Computed values

| crystal | symmetry | method | result |
|---|---|---|---|
| trigonal strontium calcium copper phosphide SrCaCu2P2 | #164 | r²SCAN | elastic stiffness constant C11 182 GPa; elastic stiffness constant C12 39.9 GPa; elastic stiffness constant C13 38.3 GPa; elastic stiffness constant C33 110 GPa; elastic stiffness constant C44 45.7 GPa; elastic stiffness constant C14 4.4 GPa |
| Y2Si2O7 | P21/m | r²SCAN | elastic stiffness constant C46 -15.6 GPa |
| orthorhombic LaPO | #63 | r²SCAN | elastic stiffness constant C44 39.3 GPa; elastic stiffness constant C55 58.6 GPa; elastic stiffness constant C66 38.7 GPa |
| orthorhombic YMgGa4 intermetallic | #71 | r²SCAN | elastic stiffness constant C11 140 GPa; elastic stiffness constant C12 41.4 GPa; elastic stiffness constant C13 40.2 GPa; elastic stiffness constant C22 117 GPa; elastic stiffness constant C23 33.9 GPa; elastic stiffness constant C33 152 GPa |